We ran DFT-r2SCAN on monoclinic RuCsF5 [C2/c] and found that its formation energy is -2.37 eV per atom.
When Cs3RbNa2As2 [P3m1] is calculated with DFT-r2SCAN, the formation energy is -0.47 eV per atom.
When monoclinic RuMnAs4 [P2/m] is calculated with DFT-r2SCAN, the formation energy is -0.33 eV per atom.
We ran r2SCAN+rVV10 on triclinic C8H14N4OS [P-1] and found that its formation energy is -0.11 eV per atom.
When monoclinic TcBr2 (technetium dibromide) [C2/m] is calculated with r2SCAN+rVV10, the formation energy is -0.45 eV per atom.
We ran DFT-r2SCAN on CuCoPtS4 [Imma] and found that its formation energy is -0.52 eV per atom.
When La2InAl [Fm-3m] is calculated with DFT-r2SCAN, the formation energy is -0.50 eV per atom.
We ran DFT-HSE06 on orthorhombic Fe5Co [Amm2] (remark: doubtful: it includes the strain energy of another functional's geometry) and found that its formation energy is 0.53 eV per atom.
When monoclinic Ga3BN4 [Cm] is calculated with DFT-r2SCAN, the formation energy is -0.56 eV per atom.
We ran optB86b-vdW on InSb4Te7 [P-3m1] and found that its formation energy is -0.14 eV per atom.
We ran rSCAN on orthorhombic CuLiSrO2 [Imma] (SL with (m, n) = (1, 1)) (remark: doubtful: it includes the strain energy of another functional's geometry) and found that its formation energy is -1.89 eV per atom.
We ran DFT-r2SCAN on monoclinic Pd3MgP2 [C2/m] and found that its formation energy is -0.55 eV per atom.
We ran DFT-r2SCAN on rhombohedral NbYC2 [R-3m] and found that its formation energy is -0.56 eV per atom.
We ran DFT-r2SCAN on orthorhombic PaK3O4 [Cmmm] and found that its formation energy is -2.66 eV per atom.
We ran DFT-r2SCAN on hexagonal Cu2Th [P6/mmm] and found that its formation energy is -0.18 eV per atom.
When tetragonal Si3B [I-42d] (treated as non-magnetic) is calculated with DFT-r2SCAN, the formation energy is 0.20 eV per atom.